DFT results

Calculations on BaRuAsO<sub>6</sub> (space group P312, no. 149) with PBEsol+SOC (remark: not the ground state) yield a M<sub>tot</sub> per f.u. of 2.71 Bohr magnetons.

Calculations on Pb16AuTi15O48 (space group I4mm) with r2SCAN (remark: the magnetic order is undecided) yield a magnetic moment of 1.00 μB per formula unit.